| crystal | symmetry | method | remark | energy at which direct absorption first reaches 1 per micrometre [eV] | calculated absorption threshold measured from the band-gap energy [eV] | energy at which direct absorption first reaches 10 per micrometre [eV] | direct-transition absorption coefficient α(589 nm) [per μm] | photovoltaic efficiency limit of a 0.5 μm film from direct optical transitions [%] |
|---|---|---|---|---|---|---|---|---|
| orthorhombic Ti3GeO8 | C222, orthorhombic | r2SCAN shifted to the HSE06 gap | - | 4.20 | 0.24 | 4.43 | 0.00 | 0.0 |
| tetragonal MgCrSi4O10 | P4/ncc, tetragonal | r2SCAN+U shifted to the HSE06 gap | - | 4.99 | 0.36 | 6.17 | 0.00 | 0.0 |
| tetragonal Li2MnI4 | I-42m, tetragonal | r2SCAN+U+rVV10 shifted to the HSE06 gap | - | 4.60 | 0.11 | 4.77 | 0.00 | 0.0 |
| monoclinic RbAcTiO4 | P2_1/m, monoclinic | r2SCAN shifted to the HSE06 gap | - | 5.69 | 0.61 | 6.09 | 0.00 | 0.0 |
| rhombohedral Li2TlYBr6 | R3, rhombohedral | r2SCAN+rVV10 shifted to the HSE06 gap | - | 4.72 | 0.07 | 4.75 | 0.00 | 0.0 |
| monoclinic Ca5CdSe6 | C2/m, monoclinic | r2SCAN+rVV10 shifted to the HSE06 gap | - | 3.01 | 0.02 | 3.84 | 0.00 | 4.4 |
| C10H13Br2N | Fdd2 | r2SCAN+rVV10 shifted to the HSE06 gap | - | 4.13 | 0.03 | 4.27 | 0.00 | 0.0 |
| KMoO2(PO4) | Fddd | r2SCAN shifted to the HSE06 gap | - | 4.55 | 0.17 | 5.04 | 0.00 | 0.0 |
| monoclinic Li2Sr5Cl12 | C2/m, monoclinic | r2SCAN+rVV10 shifted to the HSE06 gap | - | 6.39 | 0.19 | 7.25 | 0.00 | 0.0 |
| orthorhombic BaCr2O4 | Pmmn, orthorhombic | r2SCAN+U shifted to the HSE06 gap | - | 4.36 | 0.55 | 4.91 | 0.00 | 0.0 |
| monoclinic LaAuO3 | P2_1/m, monoclinic | r2SCAN shifted to the HSE06 gap | - | 3.67 | 0.33 | 4.31 | 0.00 | 0.8 |
| monoclinic KAgGaF6 | C2, monoclinic | r2SCAN shifted to the HSE06 gap | - | 2.78 | 0.08 | 4.57 | 0.00 | 3.1 |
| monoclinic CsTlCoCl6 | C2, monoclinic | r2SCAN+U+rVV10 shifted to the HSE06 gap | - | 3.64 | 0.24 | 4.16 | 0.00 | 0.8 |
| orthorhombic RbGdCdSe3 | Cmcm, orthorhombic | r2SCAN+rVV10 shifted to the HSE06 gap | - | 3.07 | 0.07 | 3.35 | 0.00 | 3.9 |
| NdScNpO6 | P-31c | r2SCAN shifted to the HSE06 gap | 4f levels left out | 3.98 | 0.09 | 4.92 | 0.00 | 0.0 |
| monoclinic C2H5N9O | P2_1/c, monoclinic | r2SCAN+rVV10 shifted to the HSE06 gap | - | 5.20 | 0.04 | 5.23 | 0.00 | 0.0 |